compound & symmetry & functional & volume of the unit cell (hexagonal axes, 30 atoms) [Å³] \\
\hline
MnTi$_{3}$Se$_{6}$ & R-3 & r2SCAN & 633.9 \\